- Sr2CrRuO6 [C2/m]: r2SCAN meta-GGA Curie temperature (Tc) 546 K, T_MF 765 K, asymptotic Curie temperature -825 K, spin wave (SW) bandwidth W_SW 155 meV
- orthorhombic intermetallic Ti₃CrCo₂ [#65]: r2SCAN meta-GGA Curie temperature (Tc) 544 K, T_MF 666 K, asymptotic Curie temperature 665 K
- trigonal LiMnVF₆ (lithium manganese vanadium fluoride) [#150]: r2SCAN+U Curie temperature (Tc) 6.3 K, T_MF 17 K, asymptotic Curie temperature -15 K, spin wave (SW) bandwidth W_SW 4.9 meV, magnon stiffness 6.0 meV Å², exchange stiffness A 0.07 pJ/m
- rhombohedral NiRhO₂ (nickel rhodium oxide) [#166]: r2SCAN meta-GGA Curie temperature (Tc) 626 K, T_MF 827 K, spin wave (SW) bandwidth W_SW 621 meV
- monoclinic Gd₂Cl₅ (gadolinium chloride) [#11]: r2SCAN+rVV10 Curie temperature (Tc) 49 K, T_MF 232 K, asymptotic Curie temperature 232 K, spin wave (SW) bandwidth W_SW 30 meV
- Y4ScMg [P4/mmm]: r2SCAN meta-GGA Curie temperature (Tc) 413 K, spin wave (SW) bandwidth W_SW 458 meV